Q: What does r2SCAN give for Ti3SnCN [P-3m1]?
A: The electronic density of states N(EF) with SO coupling is 0.46 per eV per atom.

Task: estimate the r2SCAN result for yttrium zinc antimonide (Y5Zn2Sb) [I4/mcm].
Answer: electronic density of states N(EF) with SO coupling 0.62 per eV per atom

Task: estimate the r2SCAN result for eta-N3Ta2.
Answer: electronic density of states N(EF) with SO coupling 0.26 per eV per atom and binding energy per atom relative to free atoms (SOC included) 7.11 eV/atom

Task: estimate the r2SCAN result for Au2GaAl [R3m].
Answer: electronic density of states N(EF) with SO coupling 0.32 per eV per atom

Q: What does r2SCAN give for rhodium tin hydride (Rh3SnH) [Pm-3m]?
A: The electronic density of states N(EF) with SO coupling is 0.52 per eV per atom.

Task: estimate the r2SCAN result for vanadium gold indium carbide (V4AuInC2) [P-6m2].
Answer: electronic density of states N(EF) with SO coupling 0.55 per eV per atom

Task: estimate the r2SCAN result for CaAcOsO6 [P312].
Answer: electronic density of states N(EF) with SO coupling 0.43 per eV per atom

Q: What does r2SCAN give for ZrIrAl intermetallic [Amm2]?
A: The electronic density of states N(EF) with SO coupling is 0.66 per eV per atom and the binding energy per atom relative to free atoms (SOC included) is 6.09 eV/atom.

Q: What does r2SCAN give for lanthanum scandium platinum germanide (La2ScPt3Ge4) [P-4m2]?
A: The electronic density of states N(EF) with SO coupling is 0.40 per eV per atom.

Q: What does r2SCAN give for Ba3Pd8Pt intermetallic [R-3m]?
A: The electronic density of states N(EF) with SO coupling is 0.80 per eV per atom.

Task: estimate the r2SCAN+rVV10 result for bismuth indium telluride (BiIn2Te3) [Immm].
Answer: electronic density of states N(EF) with SO coupling 0.48 per eV per atom

Task: estimate the r2SCAN result for Ba2Ir3AuSn4 [P-4m2].
Answer: electronic density of states N(EF) with SO coupling 0.69 per eV per atom

Q: What does r2SCAN+rVV10 give for GeLa3Te2 [Immm]?
A: The electronic density of states N(EF) with SO coupling is 0.36 per eV per atom.

Task: estimate the r2SCAN result for Au3ZnGa2 [Pmmn].
Answer: electronic density of states N(EF) with SO coupling 0.20 per eV per atom

Q: What does r2SCAN give for HfCrAl4 intermetallic [Pmma]?
A: The electronic density of states N(EF) with SO coupling is 0.39 per eV per atom and the binding energy per atom relative to free atoms (SOC included) is 4.09 eV/atom.

Task: estimate the r2SCAN+rVV10 result for sodium lithium indium antimonide (Na2LiInSb2) [Ibam].
Answer: electronic density of states N(EF) with SO coupling 0.006 per eV per atom

Q: What does r2SCAN give for Hf2Cu2Al intermetallic [P4/mbm]?
A: The electronic density of states N(EF) with SO coupling is 0.49 per eV per atom and the binding energy per atom relative to free atoms (SOC included) is 5.00 eV/atom.

Task: estimate the r2SCAN result for Hf3NiAu2Al3 intermetallic [P-62m].
Answer: electronic density of states N(EF) with SO coupling 0.35 per eV per atom

Task: estimate the r2SCAN result for YbCuAl2 [R-3m].
Answer: electronic density of states N(EF) with SO coupling 1.18 per eV per atom

Q: What does r2SCAN give for Nb14WMn intermetallic [P4/mmm]?
A: The electronic density of states N(EF) with SO coupling is 1.05 per eV per atom and the binding energy per atom relative to free atoms (SOC included) is 6.23 eV/atom.

Q: What does r2SCAN give for YPt2Ga3 [C2/m]?
A: The electronic density of states N(EF) with SO coupling is 0.40 per eV per atom.

Q: What does r2SCAN give for RbPdTl intermetallic [P21/m]?
A: The electronic density of states N(EF) with SO coupling is 0.31 per eV per atom.

Q: What does r2SCAN give for CHfSeZr [P-3m1]?
A: The electronic density of states N(EF) with SO coupling is 0.17 per eV per atom.

Q: What does r2SCAN give for hafnium zirconium titanium nitride (HfZrTi2N4) [P2/m]?
A: The electronic density of states N(EF) with SO coupling is 0.39 per eV per atom and the binding energy per atom relative to free atoms (SOC included) is 6.89 eV/atom.